First-principles data

Ti3Mn3AlSi2 (P-62m, no. 189) / r²SCAN / theoretical density: 4.93 g cm⁻³ / ΔE vs. competing phases: 29 meV atom⁻¹ / cohesion energy: 4.61 eV atom⁻¹ / total density of states (TDOS) at E_F: 0.33 per eV per atom
Ta2WMoC2 (Pm, no. 6) / GGA-PBEsol / ΔH_f: -0.41 eV atom⁻¹
ZnTiF6·6H2O (R-3, no. 148) / r2SCAN+rVV10 / Zn 3d orbital occupancy per atom: 10 / DOS-weighted average of E − E_VBM over occupied Zn 3d states: -2.77 eV / Ti 3d orbital occupancy per atom: 1.7 / DOS-weighted average of E − E_VBM over occupied Ti 3d states: -4.25 eV / O 2p orbital occupancy per atom: 5.1 / DOS-weighted average of E − E_VBM over occupied O 2p states: -3.43 eV
BaCaW2O8 (I-4m2) / r²SCAN / lowest zone-center optical phonon frequency (negative if imaginary): -31.32 cm^-1
Li6MnV3(PO4)6 (P1, no. 1) / r2SCAN+U / average QTAIM atomic volume of Li: 3.2 Å³ / average QTAIM atomic volume of Mn: 9.9 Å³ / average QTAIM atomic volume of V: 7.6 Å³ / average QTAIM atomic volume of P: 2.8 Å³ / average QTAIM atomic volume of O: 15.5 Å³
ordered Ge0.5Si0.5O2 (I-4, no. 82) / HSE / ΔH_f: -2.35 eV atom⁻¹
RaSr2Po3 (P-3m1) / r2SCAN+rVV10 / energy above the convex hull: 13 meV atom⁻¹ / cohesion energy: 3.90 eV atom⁻¹ / theoretical density: 6.66 g cm⁻³ / formation enthalpy with spin-orbit coupling: -1.647 eV atom⁻¹
TlNpF5 (Immm) / r²SCAN / calculated E_g: 1.78 eV
ErNiGe2 (Cmcm) / r²SCAN / ε′(633 nm): 2.5 / Im(ε) at 633 nm: 16
Lu4PAsBi2 (P2/m, no. 10) / BEEF-vdW / ΔH_f: -1.01 eV atom⁻¹
IrPdP (P4/nmm, no. 129) / r²SCAN / EFG V_zz (P): -4.44 ×10²¹ V/m² / η of the EFG at P: 0.00
Sr2AgSb (Fm-3m, no. 225) / GGA-PBEsol / lowest zone-center optical phonon frequency (negative if imaginary): 58.43 cm^-1